DFT results

r2SCAN+U shifted to the HSE06 gap run on MgGe4V2O12 in P1 finished: long-wavelength index of refraction = 1.82, optical permittivity ε_opt = 3.31, refractive index at 589 nm = 1.85, optical anisotropy Δn in the long-wavelength limit = 0.039, Δn(589 nm) = 0.045, V_d = 36
r2SCAN+U shifted to the HSE06 gap run on double perovskite MnCoSm2O6 finished: long-wavelength index of refraction = 2.37, optical permittivity ε_opt = 5.60, refractive index at 589 nm = 2.55, optical anisotropy Δn in the long-wavelength limit = 0.038, Δn(589 nm) = 0.050, V_d = 7.3
r2SCAN shifted to the HSE06 gap run on KHgO3C3N3 in Pnma finished: long-wavelength index of refraction = 1.69, optical permittivity ε_opt = 2.84, refractive index at 589 nm = 1.71, optical anisotropy Δn in the long-wavelength limit = 0.318, Δn(589 nm) = 0.341, V_d = 36
r2SCAN+U shifted to the HSE06 gap run on W2MnRbO8 in C2/m finished: long-wavelength index of refraction = 1.79, optical permittivity ε_opt = 3.22, refractive index at 589 nm = 1.83, optical anisotropy Δn in the long-wavelength limit = 0.041, Δn(589 nm) = 0.046, V_d = 32
r2SCAN+rVV10 shifted to the HSE06 gap run on Cs3Pm2YS6 in C2/m finished: long-wavelength index of refraction = 2.17, optical permittivity ε_opt = 4.73, refractive index at 589 nm = 2.28, optical anisotropy Δn in the long-wavelength limit = 0.066, Δn(589 nm) = 0.083, V_d = 14
r2SCAN shifted to the HSE06 gap run on Rb2CdPb in Cmcm finished: long-wavelength index of refraction = 3.50, optical permittivity ε_opt = 12.3, refractive index at 589 nm = 3.39, optical anisotropy Δn in the long-wavelength limit = 0.778, Δn(589 nm) = 1.954, optical absorption edge at 1 μm⁻¹ (direct transitions only) = 0.70 eV
r2SCAN shifted to the HSE06 gap run on UPbLi2O6 in R3 finished: long-wavelength index of refraction = 2.20, optical permittivity ε_opt = 4.84, refractive index at 589 nm = 2.30, optical anisotropy Δn in the long-wavelength limit = 0.009, Δn(589 nm) = 0.005, V_d = 15
r2SCAN shifted to the HSE06 gap run on Li2NaSbCl6 in R3 finished: long-wavelength index of refraction = 1.90, optical permittivity ε_opt = 3.60, refractive index at 589 nm = 1.96, optical anisotropy Δn in the long-wavelength limit = 0.036, Δn(589 nm) = 0.043, V_d = 19
r2SCAN+U+rVV10 shifted to the HSE06 gap run on K3Na8Fe(NO3)2(SO4)6·6H2O in R-3 finished: long-wavelength index of refraction = 1.53, optical permittivity ε_opt = 2.34, refractive index at 589 nm = 1.55, optical anisotropy Δn in the long-wavelength limit = 0.047, Δn(589 nm) = 0.053, V_d = 41 [expt.: refractive index = 1.502 (ungemachite, at 589 nm, in the basal plane)]
r2SCAN+rVV10 shifted to the HSE06 gap run on CrNiCs2Se4 in C2/c finished: long-wavelength index of refraction = 2.56, optical permittivity ε_opt = 6.55, refractive index at 589 nm = 3.29, optical anisotropy Δn in the long-wavelength limit = 0.441, Δn(589 nm) = 1.697, optical absorption edge at 1 μm⁻¹ (direct transitions only) = 1.46 eV
r2SCAN shifted to the HSE06 gap run on LiZn2ReN4 in Pmn21 finished: long-wavelength index of refraction = 2.52, optical permittivity ε_opt = 6.37, refractive index at 589 nm = 2.69, optical anisotropy Δn in the long-wavelength limit = 0.108, Δn(589 nm) = 0.138, V_d = 11
r2SCAN+rVV10 shifted to the HSE06 gap run on TiK2Se3 in C2/c finished: long-wavelength index of refraction = 2.41, optical permittivity ε_opt = 5.82, refractive index at 589 nm = 2.43, optical anisotropy Δn in the long-wavelength limit = 0.423, Δn(589 nm) = 0.192, optical absorption edge at 1 μm⁻¹ (direct transitions only) = 1.81 eV
r2SCAN shifted to the HSE06 gap run on ZnLiNa2Cl5 in Cmc21 finished: long-wavelength index of refraction = 1.67, optical permittivity ε_opt = 2.80, refractive index at 589 nm = 1.69, optical anisotropy Δn in the long-wavelength limit = 0.013, Δn(589 nm) = 0.014, V_d = 46
r2SCAN+U shifted to the HSE06 gap run on CuCo3P4O16 in Pm finished: long-wavelength index of refraction = 2.24, optical permittivity ε_opt = 5.01, refractive index at 589 nm = 2.54, optical anisotropy Δn in the long-wavelength limit = 0.510, Δn(589 nm) = 1.052, optical absorption edge at 1 μm⁻¹ (direct transitions only) = 1.72 eV
r2SCAN shifted to the HSE06 gap + SOC run on Bi2LaCs3Se6 in C2/m finished: long-wavelength index of refraction = 2.76, optical permittivity ε_opt = 7.61, refractive index at 589 nm = 3.46, optical anisotropy Δn in the long-wavelength limit = 0.226, Δn(589 nm) = 0.561, optical absorption edge at 1 μm⁻¹ (direct transitions only) = 2.15 eV
r2SCAN+rVV10 shifted to the HSE06 gap run on HgH4TeO6 in Pna21 finished: long-wavelength index of refraction = 1.79, optical permittivity ε_opt = 3.22, refractive index at 589 nm = 1.82, optical anisotropy Δn in the long-wavelength limit = 0.092, Δn(589 nm) = 0.099, V_d = 40